First-principles data

Formula; Symmetry; Case; Theory; Remark; Result; observed
platinum(110)/monoclinic gallium oxide (100) Schottky contact; -; -; r2SCAN+rVV10 with HSE06 band edges; this method failed a lab check: a barrier's change between two metals on one substrate; "n-type Schottky barrier height 0.772 eV; p-type Schottky barrier height 3.40 eV"; Pt on Ga2O3 (β): Schottky barrier for electrons 1.01 eV (3e+17 carriers per cm³, n-type, ideality factor 1.07, I-V)
monoclinic ReMoPAs3; Cm, monoclinic; -; hybrid DFT (HSE06); -; ΔH_f -0.23 eV/atom; -
tetragonal RbSn2Br5; I4/mcm, tetragonal; (102)-oriented surface, outermost layer Sn, subsurface Br; r2SCAN+rVV10; -; shift of the outer Sn atoms toward the vacuum, relative to the slab midplane -0.56 Å; -
6H-perovskite Ba3MgSb2O9; -; antisite antimony on the magnesium sublattice, growth conditions most conducive to defect formation; r2SCAN with HSE06 band edges; further charges may be stable; "defect formation energy at the valence band maximum (q = +3) -6.99 eV; defect formation energy at the valence band maximum (q = +2) -4.18 eV; defect formation energy at the valence band maximum (q = +1) -1.64 eV"; -
ScNi2Sn3; I4/mmm; -; DFT (r2SCAN); -; "Drude plasma frequency 4.22 eV; root mean square (RMS) electron velocity on the Fermi surface 5.32 ×10⁵ m/s; ρ_0 × λ 15.6 ×10⁻¹⁶ Ω m²; lowest plasma frequency ω_p 3.08 eV; ħω_p (max) 4.69 eV; figure of merit ρλ along the optimal transport axis 12.8 ×10⁻¹⁶ Ω m²"; -
cubic MnCo; Pm-3m, cubic; -; r2SCAN+rVV10; -; "highest magnetic moment on any atom 3.00 μB; saturation magnetization 2.07 T; spin polarization ratio at the Fermi energy (absolute value) 86 %; energetic preference for ferromagnetism over the lowest-lying alternative ordering 55 meV per magnetic atom"; -
SrRh6SiBi3; P-6m2; -; DFT (r2SCAN); -; ρλ figure of merit along the worst transport axis 29.1 ×10⁻¹⁶ Ω m²; -
osmium/aluminum phosphide (110) contact; -; -; DFT (r2SCAN); -; interfacial energy 1.73 J m⁻²; -